Computed values

Task: estimate the r2SCAN+U result for Li2CrCl4 in C2/m.
Answer: unsigned quadrupole coupling constant (QCC) of Cr 22.7 MHz and highest NQR transition frequency for Cr 11.4 MHz

Task: estimate the DFT (r2SCAN) result for BiAlTeO6 in P-31c, #163.
Answer: unsigned quadrupole coupling constant (QCC) of Al 1.73 MHz, highest NQR transition frequency for Al 0.520 MHz, Te-site Vzz 3.15 ×10²¹ V/m², (Vxx − Vyy)/Vzz at the Te site 0.00, O-site Vzz 10.1 ×10²¹ V/m² and (Vxx − Vyy)/Vzz at the O site 0.69

Q: What does DFT (r2SCAN) give for LaGaSi in Pmma, #51?
A: The unsigned quadrupole coupling constant (QCC) of Ga is 7.37 MHz, the highest NQR transition frequency for Ga is 3.69 MHz, the Si-site Vzz is 2.80 ×10²¹ V/m² and the (Vxx − Vyy)/Vzz at the Si site is 0.84.

Q: What does r2SCAN+rVV10 give for PdC6N2H18Cl2 in C2/m?
A: The unsigned quadrupole coupling constant (QCC) of Cl is 30.5 MHz and the highest NQR transition frequency for Cl is 15.4 MHz.

Q: What does DFT (r2SCAN) give for Ni2IrCu2Zn2 in C2/m, #12?
A: The unsigned quadrupole coupling constant (QCC) of Cu is 12.7 MHz, the highest NQR transition frequency for Cu is 6.43 MHz, the Zn-site Vzz is 3.26 ×10²¹ V/m², the (Vxx − Vyy)/Vzz at the Zn site is 0.57, the unsigned quadrupole coupling constant (QCC) of Zn is 9.62 MHz and the highest NQR transition frequency for Zn is 2.73 MHz.

Task: estimate the DFT (r2SCAN) result for SrCu2SeS in Cmcm, #63.
Answer: unsigned quadrupole coupling constant (QCC) of Cu 20.2 MHz, highest NQR transition frequency for Cu 10.2 MHz, Se-site Vzz -24.8 ×10²¹ V/m², (Vxx − Vyy)/Vzz at the Se site 0.57, S-site Vzz 8.80 ×10²¹ V/m² and (Vxx − Vyy)/Vzz at the S site 0.19

Q: What does DFT (r2SCAN) give for LaYZn2Ga2 in P-3m1, #164?
A: The unsigned quadrupole coupling constant (QCC) of Ga is 16.2 MHz and the highest NQR transition frequency for Ga is 8.08 MHz.

Task: estimate the r2SCAN+rVV10 result for KPbInCl6 in P-31c.
Answer: unsigned quadrupole coupling constant (QCC) of Cl 19.4 MHz and highest NQR transition frequency for Cl 10.6 MHz

Task: estimate the DFT (r2SCAN) result for CeBi2Cu2O4S2 in I4/mmm.
Answer: unsigned quadrupole coupling constant (QCC) of Cu 4.37 MHz, highest NQR transition frequency for Cu 2.19 MHz, O-site Vzz -4.76 ×10²¹ V/m², (Vxx − Vyy)/Vzz at the O site 0.92, unsigned quadrupole coupling constant (QCC) of O 2.95 MHz and highest NQR transition frequency for O 0.791 MHz

Q: What does r2SCAN+U give for β-BaV2(P2O7)2?
A: The unsigned quadrupole coupling constant (QCC) of V is 10.5 MHz and the highest NQR transition frequency for V is 2.25 MHz.

Task: estimate the r2SCAN+rVV10 result for LaGaBi2 in P4/mmm, #123.
Answer: unsigned quadrupole coupling constant (QCC) of Ga 23.2 MHz, highest NQR transition frequency for Ga 11.6 MHz, Bi-site Vzz 61.5 ×10²¹ V/m², (Vxx − Vyy)/Vzz at the Bi site 0.38, unsigned quadrupole coupling constant (QCC) of Bi 627 MHz and highest NQR transition frequency for Bi 103 MHz

Q: What does r2SCAN+rVV10 give for Na3Sc3TeSe8 in R-3m, #166?
A: The unsigned quadrupole coupling constant (QCC) of Sc is 0.872 MHz, the highest NQR transition frequency for Sc is 0.182 MHz, the Te-site Vzz is -4.99 ×10²¹ V/m² and the (Vxx − Vyy)/Vzz at the Te site is 0.00.